Simulation summary

Compound  Symmetry  Theory  Result
IrHCl6  C2/m  r2SCAN+rVV10  nearest-neighbour H–Cl distance 1.56 Å; nearest-neighbour Ir–Cl distance 2.28 Å
In3BAs3Sb  Pm  r²SCAN  softest optical mode frequency at q = 0 (negative if unstable) 21.20 1/cm